Computed values

| Compound | Symmetry | Theory | Shear elastic modulus [GPa] | Elastic modulus [GPa] |
|---|---|---|---|---|
| BaV4Sb12 | Im-3 | r2SCAN | 32 | 81 |
| IrGa2O6 | C2, no. 5 | r2SCAN | 89 | 232 |